DFT results

compound; symmetry; system; functional; remark; result; experiment
tin on hafnium oxide; -; -; r2SCAN meta-GGA; a learned potential made the glass; "work function of the metal surface exposed by separating the interface 4.227 eV; unrelaxed work of separation 0.501 J m-2"; -
RbAgTe; P-6m2; -; PET-MAD-S 1.6 (machine-learned potential); -; "lowest zone-center optical phonon frequency (negative if imaginary) 62.08 1/cm; lattice thermal conductivity at 300 K, averaged over x, y and z 1.351 W/(m K); in-plane (⊥ c) lattice thermal conductivity at 300 K 1.688 W/(m K); c-axis κ_lat at 300 K 0.677 W/(m K); average lattice thermal conductivity of the isotopically pure crystal at 300 K 1.360 W/(m K)"; -
MgV2O4; R3m; neutral Mg vacancy (4-fold site), calculated in a cell of 28 atoms; r2SCAN meta-GGA; -; "DOS near EF (about ±0.4 eV) 0.359 states/eV per atom; electron spin polarization in an energy window around EF 99.88 %; net spin magnetization integrated over the cell 14 μ_B; max. atomic spin moment ms 1.857 μ_B"; -
Ti2NiGe2; C2/m; -; r2SCAN meta-GGA; -; "titanium 3d density of states at the Fermi energy per eV per titanium atom 1.06; nickel 3d density of states at the Fermi energy per eV per nickel atom 0.43; germanium 4s density of states at the Fermi energy per eV per germanium atom 0.007; germanium 4p density of states at the Fermi energy per eV per germanium atom 0.11"; -
ScHf3C2Se2; P3m1; -; r2SCAN meta-GGA; -; "imaginary part of the dielectric constant due to interband transitions at 0.5 eV 33; imaginary part of the dielectric constant due to interband transitions at 0.75 eV 22; imaginary part of the dielectric constant due to interband transitions at 1 eV 16; imaginary part of the dielectric constant due to interband transitions at 1.25 eV 17; imaginary part of the dielectric constant due to interband transitions at 1.5 eV 19; imaginary part of the dielectric constant due to interband transitions at 2 eV 11"; -
In3AlP4; Cmmm; -; DFT (PBEsol); -; atomic volume 19.3 Å³/atom; -
Y3Ga2Si3; Cmcm; -; r2SCAN meta-GGA; -; "average QTAIM charge of Y 1.58 e; average QTAIM charge of Ga -0.78 e; average QTAIM charge of Si -1.06 e"; -
Sc2PdAgGa4; Amm2; -; r2SCAN meta-GGA; -; "number of 3d electrons per scandium atom in filled states 1.8; band center ε_3d − EF of occupied Sc states -1.94 eV; number of 4d electrons per palladium atom in filled states 9.2; band center ε_4d − EF of occupied Pd states -3.79 eV; number of 4d electrons per silver atom in filled states 9.6; band center ε_4d − EF of occupied Ag states -5.97 eV"; -
Ag2OsCl4F2; C2/m; -; r²SCAN+rVV10 shifted to the HSE06 gap; -; "computed offset of the absorption onset above the band gap 0.27 eV; threshold energy for direct absorption of 10 per micrometer 2.90 eV; direct optical absorption coefficient α at λ = 589 nm 0.00 per μm; theoretical maximum power conversion efficiency of a 0.5 μm thick solar cell from direct absorption 7.8 %"; -
BaPtCuBi2; P21/m; -; r²SCAN+rVV10; -; "Cu–Bi nearest-neighbor distance 2.72 Å; Pt–Bi nearest-neighbor distance 2.77 Å; Ba–Cu nearest-neighbor distance 3.34 Å"; -
rutile WO2; P42/mnm; S substituting for O, 12.5% S; HSE06 hybrid DFT; doubtful: the cells may differ in a second way, such as a distortion that only some of them made, so their differences needn't come from the stated change; DOS near EF (about ±0.4 eV) 0.193 states/eV per atom; -
Al7P5As2; Cm; neutral P-on-Al antisite (site 2 of 7), 42-site supercell, all Δμ = 0 relative to the elemental phases; TM; doubtful: it includes the strain energy of another functional's geometry; E_f 2.83 eV; -
Pt5AgSi; P4/mmm; -; PET-OMat-S (machine-learned potential); -; "G_VRH 51.57 GPa; Young's modulus (Voigt–Reuss–Hill average) 142.2 GPa; elastic stiffness coefficient c11 245.8 GPa; elastic stiffness coefficient c12 201.0 GPa; elastic stiffness coefficient c13 158.4 GPa; elastic stiffness coefficient c33 244.2 GPa"; -
BiMnO(AsO4); P-1; -; r²SCAN+U and HSE06; -; "strongest infrared line wavenumber 763 1/cm; band strength A of the most intense IR absorption 1047 km/mol; total intensity of the IR-active modes 5729 km/mol; highest polar longitudinal optical phonon frequency 870 1/cm"; -
Cu2HgGeSeS3; Cm; F-on-S substitution, Wyckoff 4b, (x, y, z) = (0.35, 0.28, 0.22); r²SCAN with HSE06 band edges; -; "(+1/0) defect level above the top of the valence band 0.94 eV; (+1/0) defect level below the bottom of the conduction band 0.01 eV"; -
KLiPu2S4; Cmcm; -; r²SCAN shifted to the HSE06 gap; -; "refractive index extrapolated to infinite wavelength 2.39; high-frequency dielectric constant 5.73; refractive index at 589 nm 2.42; long-wavelength birefringence 0.166; birefringence at a wavelength of 589 nm 0.118; threshold energy for direct absorption of 1 per micrometer 1.67 eV"; -
Sc4PtZn3; Pmmm; -; r2SCAN meta-GGA; -; DOS at EF 0.57 per eV per atom; -
AgBiSnS3; P21/m; -; HSE06 + spin-orbit coupling; -; "ratio of electrical conductivity to relaxation time at 600 K without doping 6.6e-05 ×10¹⁸ per Ω m s; ratio of electrical conductivity to relaxation time at 900 K without doping 0.0063 ×10¹⁸ per Ω m s"; -
Pnma CaTiO3(100) on I-42d CuGaS2(110); -; -; r²SCAN+rVV10; -; "work of separation 1.05 J m-2; shortest interatomic distance across the interface 1.90 Å; interface dipole potential step ΔV -1.35 eV"; -
RhIr2; P-3m1; -; r2SCAN meta-GGA; -; "Drude plasma frequency 9.46 eV; rms band velocity at the Fermi level 7.29 ×10⁵ m/s; resistivity–mean free path product (ρλ) 4.18 ×10⁻¹⁶ Ω m²; minimum plasma frequency 8.78 eV; highest plasma frequency ωp in any direction 9.79 eV; best-axis ρλ 3.83 ×10⁻¹⁶ Ω m²"; -
chalcopyrite copper indium telluride; -; -; vdW-DF-cx; -; bulk modulus B 49 GPa; bulk modulus = 36 GPa (chalcopyrite)
ScNb2In3; Cmmm; -; MGGAC; -; computed Eg 0.00 eV; -
Tm2Te; P63/mmc; -; DFT (PBEsol); -; atomic volume 28.8 Å³/atom; -
LaNiRhZn; R3m; -; r2SCAN meta-GGA; -; "Ni–Zn nearest-neighbor distance 2.51 Å; Rh–Zn nearest-neighbor distance 2.53 Å; La–Ni nearest-neighbor distance 2.71 Å"; -
K3HgF6; P21/c; -; HSE06 hybrid DFT; -; "computed direct gap Eg^dir 1.55 eV; computed band gap with SOC 1.52 eV"; -
Ag2ZnSiTe4; I-42m; -; HSE06+D3; -; formation energy per atom -0.17 eV/atom; -
Mn3Co4Ge; I4/mmm; +0.8% equibiaxial strain in (100); r2SCAN meta-GGA; -; lowest zone-center optical phonon frequency (negative if imaginary) 173.7 1/cm; -
Ti4W; I4/m; -; AM05; -; DOS near EF (about ±0.2 eV) 1.617 states/eV per atom; -
silicon (Si); P2221; -; HSE06 hybrid DFT; -; "computed direct gap Eg^dir 1.73 eV; computed band gap with SOC 1.44 eV"; "Si (cubic, Fd-3m): band gap = 1.09 eV (300 K); Si (phase not stated): smallest direct gap = 3.4 eV (4 K)"
Na3Sr3GaP4; P63mc; (10-10) surface plane, terminated by Sr over 2 Na, from the bulk band edges; HSE06 hybrid DFT; -; surface ionization potential (IP) 2.52 eV; -
BaCuScSe3; Cmcm; (011) surface plane, terminated by Cu over 2 Se, from the bulk band edges; r2SCAN meta-GGA; -; conduction band minimum below the vacuum level 4.12 eV; -
crystalline titanium on zirconia; -; -; r2SCAN meta-GGA; a learned potential made the glass; "work function of the metal surface exposed by separating the interface 3.989 eV; unrelaxed work of separation 5.092 J m-2"; -